Q: What does r2SCAN give for rhombohedral intermetallic Li7Mg6 in R-3m, #166?
A: The bulk modulus K is 25 GPa.